Calculated properties

- ZrTa2Tc2Os in Cmmm: GGA-PBEsol phonon-limited resistivity at 300 K along the best direction, with spin-orbit coupling 4.48 μΩ cm, ratio of the highest to the lowest resistivity by direction, with spin-orbit coupling 1.49, phonon-limited resistivity at 77 K by Ziman's formula, with spin-orbit coupling 0.64 μΩ cm, rise of the phonon-limited resistivity with temperature at 300 K, with spin-orbit coupling 0.374 % per K, Drude lifetime of the electrons at 300 K, with spin-orbit coupling 37.7 fs, plasma energy in PBEsol, with spin-orbit coupling 5.06 eV
- ZrTl in P4/mmm: GGA-PBEsol phonon-limited resistivity at 300 K along the best direction, with spin-orbit coupling 13.01 μΩ cm, ratio of the highest to the lowest resistivity by direction, with spin-orbit coupling 2.74, phonon-limited resistivity at 77 K by Ziman's formula, with spin-orbit coupling 3.01 μΩ cm, rise of the phonon-limited resistivity with temperature at 300 K, with spin-orbit coupling 0.352 % per K, Drude lifetime of the electrons at 300 K, with spin-orbit coupling 11.0 fs, plasma energy in PBEsol, with spin-orbit coupling 5.20 eV